Crystal  Space group  System  experiment  Functional  Remark  Result
SrTcMnP2  No. 119  -  -  r²SCAN  -  mean Bader basin volume (Sr) 18.7 Å³; mean Bader basin volume (Tc) 17.4 Å³; mean Bader basin volume (Mn) 11.6 Å³; mean Bader basin volume (P) 22.7 Å³
Y3Ga  No. 71  -  -  r²SCAN  -  elastic constant (C44) 29.4 GPa; elastic constant (C55) 49.6 GPa; elastic constant (C66) 43.6 GPa
BaBiPO6  No. 149  -  -  DD-r2SCANH  -  theoretical smallest direct gap 3.768 eV
ZrMn12  No. 5  -  -  r²SCAN  -  magnetic moment 0.00 μB per atom
CsScS2  No. 15  -  -  r²SCAN  -  mean electronic relative permittivity 3.362; long-wavelength refractive index (mean over directions) 1.833
Cu2SiSe3  No. 9  magnesium substituting for copper, Wyckoff position 4a at (0, 0.09, 0), chemical potentials most favourable to the defect  -  r2SCAN with HSE06 band edges  -  formation energy with Fermi level at valence band top (charge +1) 0.25 eV; formation energy with Fermi level at valence band top (charge 0) 1.64 eV; formation energy with Fermi level at valence band top (charge -1) 3.26 eV
KNa2BN2  No. 139  holes  -  r2SCAN + SOC  -  Seebeck coefficient at 900 K (doping 1e+18 per cm³) 858 μV/K; Seebeck coefficient at 900 K (doping 1e+19 per cm³) 659 μV/K; Seebeck coefficient at 900 K (doping 1e+20 per cm³) 461 μV/K; Seebeck coefficient at 900 K (doping 1e+21 per cm³) 262 μV/K
Zr2TeSe2  No. 71  -  -  r2SCAN+rVV10  -  states at the Fermi level per eV per atom of its element (Zr 4d) 0.94; states at the Fermi level per eV per atom of its element (Te 5s) 0.004; states at the Fermi level per eV per atom of its element (Te 5p) 0.29; states at the Fermi level per eV per atom of its element (Se 4p) 0.12
LaNi2Au  Pmma  -  -  r²SCAN  -  bulk modulus 103 GPa
Rb5CoSe4  No. 36  -  -  HSE  -  theoretical band gap 1.84 eV
BaCu2(TeO3)2Cl2  No. 4  -  -  r²SCAN  -  energy above hull 0.0 meV/atom; cohesive energy 4.03 eV/atom; density 4.98 g/cm³; formation energy with spin-orbit coupling -1.410 eV/atom
BaMgF4(010) [Cmc2_1] on top of BaHfN2(001) [P4/nmm]  -  -  -  r2SCAN+rVV10  -  work of separation 0.76 J/m²; shortest distance across 2.55 Å; interface dipole 1.31 eV
La2CuTiO6  No. 14  -  -  r²SCAN  elastically unstable  elastic constant (C46) -18.5 GPa
NiNb2O6  No. 60  -  band gap = 2.2 eV (columbite-type orthorhombic)  PBE0  -  theoretical least direct gap 5.34 eV
HfZrBi  No. 139  -  -  GGA-PBEsol  -  lowest optical phonon at the zone centre (negative if imaginary) 49.99 cm⁻¹
K3SmAs2S8  No. 15  -  -  r2SCAN+rVV10  -  mean Bader charge (K) 0.84 e; mean Bader charge (Sm) 1.97 e; mean Bader charge (As) 1.21 e; mean Bader charge (S) -0.86 e
Rb2InPuO6  Fm-3m  -  -  r²SCAN  -  nearest neighbours (Pu–O) 2.01 Å; nearest neighbours (In–O) 2.19 Å; nearest neighbours (Rb–O) 2.97 Å
AgZnScF6  No. 163  (10-10) surface, Zn (out of ZnSc) termination above half a layer of F, half a layer of F, Sc (out of ZnSc) and Ag2F4  -  r²SCAN  -  outer atoms move out from slab middle (Zn) -0.36 Å
wurtz-stannite Cu2FeSiS4  -  -  -  r²SCAN  -  gap slope with pressure -6.4 meV/GPa; theoretical gap slope with log volume 0.54 eV; theoretical least direct gap slope with log volume 0.51 eV; log moment slope with log volume 0.16; hydrostatic bulk modulus 85.0 GPa
C20H26MnN4O12S2  No. 2  -  -  r2SCAN+rVV10  -  bulk over shear modulus 2.52; longitudinal sound speed 4.79 km/s; transverse sound speed 2.44 km/s; mean sound speed 2.73 km/s; Debye temperature 391 K; minimum lattice thermal conductivity 1.2 W/(m K)
Ga2O3(01-12) [R-3c] on top of SrCaGe(001) [Pnma], lattice match 2  -  -  -  r2SCAN+rVV10  -  work of separation 1.56 J/m²; shortest distance across 2.29 Å; interface dipole 0.689 eV
Sr2IrO3  -  (100) film, thickness ≈ 7 Å, indices referred to the ordered cell  -  r²SCAN  -  density of states within about 0.2 eV of the Fermi level 0.407 states/eV per atom
TiAl2 on GaN(0001)  -  -  -  r²SCAN  -  interface energy -0.60 J/m²
In2O3  -  interstitial vanadium diffusion, bixbyite, triply positive, unpaired electrons: 2  -  RPA+ on HSE06's orbitals  this method missed its lab check  migration barrier (in all three dimensions) 1.69 eV
CrCo6Ga5  Cmmm  -  -  r²SCAN  -  shear modulus 92.4 GPa; Young's modulus 237 GPa; Poisson ratio 0.28; density 8.96 g/cm³; hydrostatic bulk modulus 182 GPa; universal anisotropy index 0.98
Ba3Pd7Ga2  No. 166  -  -  r²SCAN  -  unscreened plasma energy of free electrons 3.00 eV; least unscreened plasma energy over polarisations 2.46 eV; lowest plasmon 19.91 eV; sunlight absorbed by an opaque piece 47 %; daylight through a 10 nm film 28 %; width of hyperbolic range 0.00 eV
Hg3NI3  Pm  -  -  GGA-PBEsol  -  lowest optical phonon at the zone centre (negative if imaginary) 15.96 cm⁻¹
CoMn2O4  P1  -  -  r2SCAN+U  -  nearest neighbours (Co–O) 1.91 Å; nearest neighbours (Mn–O) 1.91 Å
AuIn5  No. 12  -  -  r²SCAN  -  states at the Fermi level per eV per atom of its element (Au 5d) 0.079; states at the Fermi level per eV per atom of its element (In 5s) 0.10; states at the Fermi level per eV per atom of its element (In 5p) 0.36
Cs2H2SiP4O14  No. 2  (001) surface, Cs termination above O and O  -  r²SCAN  -  surface energy 0.21 J/m²
FeRh4ZnGa2  No. 123  -  -  r²SCAN  -  electrons per atom (filled shells, Ga 4s) 1.2; band centre from the Fermi level (filled shells, Ga 4s) -7.59 eV; electrons per atom (filled shells, Ga 4p) 2.3; band centre from the Fermi level (filled shells, Ga 4p) -4.15 eV
Rb3As  No. 194  holes  -  r2SCAN + SOC  The undoped crystal's own electrons and holes change the coefficient by 10 μV/K or more up to 10¹⁹ per cm³ at 300 K, up to 10²⁰ at 600 K and up to 10²¹ at 900 K, and the second set's often at heavier doping and lower temperature too. Those values, of which some even have their sign reversed, hang on the gap, and on giving electrons and holes the same relaxation time. r2SCAN usually makes a gap too narrow. HSE06 gives these bands a gap of 0.39 eV  highest power factor over relaxation time (300 K) 14 ×10¹⁰ W/(m K² s); highest power factor over relaxation time (600 K) 17 ×10¹⁰ W/(m K² s); highest power factor over relaxation time (900 K) 13 ×10¹⁰ W/(m K² s)